Simulation summary

| Crystal | Symmetry | System | Method | Result |
|---|---|---|---|---|
| SrY2O4 | Fd-3m | - | r2SCAN | constant-volume heat capacity at 50 K 22.4 J/(mol K); constant-volume heat capacity at 100 K 63.0 J/(mol K); constant-volume heat capacity at 200 K 120.4 J/(mol K); constant-volume heat capacity at 298 K 144.9 J/(mol K); constant-volume heat capacity at 600 K 165.9 J/(mol K); constant-volume heat capacity at 1000 K 171.5 J/(mol K) |
| Co2Pt | Cmcm | -2.4% uniaxial strain along [100] | PBEsol+DMFT | electronic specific-heat coefficient γ 50.82 mJ/(mol K²) |